Crystal	Space group	Theory	Result
CuGeCl3	R3	r2SCAN+rVV10	unit cell volume (hexagonal axes, Z = 3) 407.4 Å³
xenon (Xe)	#229	HSE06+D3	unit cell volume (2 atoms) 145.6 Å³